Computed values

Formula & Space group & Case & Theory & Result \\
\hline
MnV3Zr2 & R-3m, #166 & - & r2SCAN meta-GGA & net moment 0.28 μB per atom \\
CoGaTeO6 & P42nm & at 300 K & r2SCAN+U & frequency below which heat is carried (50%) 98 cm-1; frequency below which heat is carried (90%) 206 cm-1 \\
SrMgAg5 & I-4m2 & - & TM & volume 20.1 Å³ per atom \\
Zn4Se3S & P-43m & N on Se's site, in the growth that favours it most & r2SCAN with HSE06 band edges & formation energy with Fermi level in mid gap 1.64 eV \\
Zr2AgS4 & Fd-3m, #227 & - & r2SCAN meta-GGA & colour CIELAB (L*) 62; colour CIELAB (a*) -7; colour CIELAB (b*) -4; colour CIELAB (C*) 8 \\
Mo4S2Se5Te & P3m1, #156 & - & r2SCAN+rVV10 & lowest optical phonon at the zone centre (negative if imaginary) 14.56 cm⁻¹ \\
AlNi9B8 & Cmcm, #63 & - & r2SCAN meta-GGA & elastic constant (C44) 108 GPa; elastic constant (C55) 104 GPa; elastic constant (C66) 86.3 GPa \\
La2RhPd3Sb4 & P-4m2 & - & r2SCAN meta-GGA & electrons per atom (filled shells, Pd 4d) 9.3; band centre from the Fermi level (filled shells, Pd 4d) -3.64 eV; electrons per atom (filled shells, Sb 5s) 1.6; band centre from the Fermi level (filled shells, Sb 5s) -9.93 eV; electrons per atom (filled shells, Sb 5p) 3.4; band centre from the Fermi level (filled shells, Sb 5p) -3.66 eV \\
Al7Ru8Ta2Si & Amm2, #38 & - & r2SCAN meta-GGA & energy of formation -0.79 eV per atom \\
RuAgF7 & P2_1/c, #14 & - & r2SCAN+rVV10 & gap slope with pressure -4.6 meV/GPa; theoretical gap slope with log volume 0.11 eV; theoretical least direct gap slope with log volume 0.04 eV; log moment slope with log volume 0.01; hydrostatic bulk modulus 24.5 GPa \\
Ge7Si & P21/m & P substituting for Si, 1 in 6 & r2SCAN meta-GGA & lattice constant a 9.462 Å; lattice constant b 4.010 Å; lattice constant c 9.453 Å; mean distance from the doped site to its 4 nearest neighbours 2.397 Å; change in volume per atom -0.062 % \\
Bi4InSe7 & P-3m1 & - & r2SCAN+rVV10 & reflectance (450 nm) 55 %; reflectance (550 nm) 47 %; reflectance (633 nm) 44 %; reflectance (650 nm) 44 % \\